formula, symmetry, case, theory, result
Mn2PtGa, P4/mmm, -, DFT-r2SCAN, "plasma energy ħω_p 2.99 eV; vF,rms 3.55 ×10⁵ m/s; product of electrical resistivity ρ and carrier mean free path λ 21.2 ×10⁻¹⁶ Ω m²; plasma frequency along the direction where it is lowest 2.85 eV; maximum Drude plasma frequency 3.27 eV; ρ0λ along the best axis 16.7 ×10⁻¹⁶ Ω m²"
Ti6ZnAl2, C2/m, -, DFT-r2SCAN, bulk modulus 119 GPa
wurtzite AlN, -, calcium-lithium pair (Ca_Al–Li_Al), DFT-r2SCAN, Eb (energy cost of separating the pair) for Ca_Al^0 + Li_Al^0 ⇌ (Ca_Al–Li_Al)^0 0.63 eV; Eb (energy cost of separating the pair) for Ca_Al^1- + Li_Al^1- ⇌ (Ca_Al–Li_Al)^2- -0.05 eV; Eb (energy cost of separating the pair) for Ca_Al^1- + Li_Al^2- ⇌ (Ca_Al–Li_Al)^3- -0.87 eV
Rb4HfO4, P-1, -, r2SCAN shifted to the HSE06 gap, "direct absorption edge (α = 1 μm⁻¹) 4.76 eV; calculated blueshift of the absorption onset from the bandgap 0.67 eV; direct absorption edge (α = 10 μm⁻¹) 5.75 eV; α_dir(589 nm) 0.00 per μm; ideal solar cell efficiency η (thickness L = 0.5 μm, direct absorption) 0.0 %"